DFT results

Compound  Space group  Method  Result
CdN<sub>2</sub>H<sub>6</sub>Br<sub>2</sub>  C2/m  r²SCAN+SOC  spin-orbit split-off energy 0.14 eV; valence-band spin splitting Δ<sub>v</sub> 0.00 meV; valence-band spin-splitting strength α<sub>v</sub> 0.00 eV Å; CB spin splitting 0.00 meV; CB spin-splitting coefficient α 0.00 eV Å
antifluorite Be<sub>2</sub>C  -  r²SCAN+SOC  spin-orbit split-off energy 0.009 eV; valence-band spin splitting Δ<sub>v</sub> 0.00 meV; valence-band spin-splitting strength α<sub>v</sub> 0.00 eV Å; CB spin splitting 0.00 meV; CB spin-splitting coefficient α 0.00 eV Å
Rb2TeI6  Fm-3m  r²SCAN+SOC  spin-orbit split-off energy 0.51 eV; valence-band spin splitting Δ<sub>v</sub> 0.00 meV; valence-band spin-splitting strength α<sub>v</sub> 0.00 eV Å; CB spin splitting 0.00 meV; CB spin-splitting coefficient α 0.00 eV Å
Pt<sub>2</sub>NiS<sub>4</sub>  Fd-3m  r²SCAN+SOC  spin-orbit split-off energy 0.008 eV; valence-band spin splitting Δ<sub>v</sub> 0.00 meV; valence-band spin-splitting strength α<sub>v</sub> 0.00 eV Å; CB spin splitting 0.00 meV; CB spin-splitting coefficient α 0.00 eV Å
Ag3InTiSe4  P-43m  r²SCAN+SOC  spin-orbit split-off energy 0.048 eV; valence-band spin splitting Δ<sub>v</sub> 0.00 meV; CB spin splitting 13 meV; CB spin-splitting coefficient α 0.16 eV Å